Within DFT (r2SCAN), Co2ZnGa in P4/mmm is found to have a NN Co–Ga separation of 2.48 angstrom and a NN Co–Zn separation of 2.48 angstrom.
Ag3VS4 in P-43m was studied in r²SCAN+rVV10, where its bulk modulus B equals 27 GPa.
Within DFT (r2SCAN), MgPd9Cu2 in P4/mmm is found to have an electronic DOS at the Fermi energy of 1.00 per eV per atom.
Within r²SCAN+rVV10, amorphous B57C25N18 at 1.877 g/cm³ (remark: a learned potential made the glass) is found to have a pressure of -2.3 GPa.
Li2NdReN4 in Pmn21 was studied in DFT (r2SCAN), where its mean atomic volume equals 12.7 A^3/atom.
CoNiIrGa in F-43m was studied in DFT (r2SCAN), where its saturation magnetization equals 0.63 T and its spin polarisation at the Fermi level equals -32 %.
A vacant O site in MgHfMoO6 in P42nm (4c position, (x, y, z) = (0.21, 0.21, 0.17), growth chemical potentials minimizing the defect's E_form) was studied in r²SCAN with HSE06 band edges (remark: further charges may be stable), where its defect formation energy with E_F halfway between the VBM and CBM equals -0.48 eV.
Within HSE06 + SOC, electrons in CuPt-ordered Ga2AsP in R3m is found to have a (PF/τ)_max (300 K, abs(S) ≥ 100 μV/K) of 21 ×10¹⁰ W/(m K² s) and a (PF/τ)_max (600 K, abs(S) ≥ 100 μV/K) of 78 ×10¹⁰ W/(m K² s).